Simulation summary

Sr2CuO2I2 [P4/mnc] was studied in r2SCAN+U+rVV10, where its energy barrier for interlayer sliding equals 0.35 meV/Å² and its interlayer slip barrier (harder-to-shear interface if there are two) equals 0.35 meV/Å².
WMo2Pt [No. 131] was studied in PBEsol+DMFT, where its calculated bandgap equals 0.00 eV.